HfZr₂IrAg₂Al₃ [Amm2, no. 38]; DFT (r2SCAN); G 59.5 GPa; elastic modulus (E) 156 GPa; Poisson's ratio σ 0.31; mass density 8.64 g/cm³; K 136 GPa; A_U 0.70
Cs₂RbBAs₂ [C2/c, no. 15]; r2SCAN+rVV10; G 7.0 GPa; elastic modulus (E) 18.5 GPa; Poisson's ratio σ 0.31; mass density 3.85 g/cm³; K 16.6 GPa; A_U 0.51
Sr₂PdH₆ [I4/mmm, no. 139]; DFT (r2SCAN); G 39.4 GPa; elastic modulus (E) 96.4 GPa; Poisson's ratio σ 0.23; mass density 4.58 g/cm³; K 57.9 GPa; A_U 0.11
La₅Al₂Sn₅ [C2/m, no. 12]; DFT (r2SCAN); G 29.7 GPa; elastic modulus (E) 75.7 GPa; Poisson's ratio σ 0.28; mass density 6.24 g/cm³; K 54.5 GPa; A_U 1.6
ScRhZn [Cmcm]; DFT (r2SCAN); G 45.7 GPa; elastic modulus (E) 122 GPa; Poisson's ratio σ 0.34; mass density 7.14 g/cm³; K 125 GPa; A_U 0.27
Ba₂HCl₂F [P4/nmm, no. 129]; DFT (r2SCAN); G 20 GPa; elastic modulus (E) 52 GPa
LaCo3GeC [P6/mmm]; DFT (r2SCAN); G 77.6 GPa; elastic modulus (E) 200 GPa
TlMg₂SbO₆ [R3̄, no. 148]; r2SCAN+rVV10; G 72 GPa; elastic modulus (E) 185 GPa